Task: estimate the r²SCAN+rVV10 result for CaIn2Bi2 (I4/mmm).
Answer: calculated bandgap energy 0.00 eV

Task: estimate the HSE06 result for MgZn3SeTe2S (Pm).
Answer: calculated bandgap energy 1.30 eV

Q: What does HSE06 give for YCuW2O8 (P2/c)?
A: The calculated bandgap energy is 2.45 eV.

Q: What does HSE06 give for Ba5Ta2O9Cl2 (P63/mmc)?
A: The calculated bandgap energy is 4.99 eV.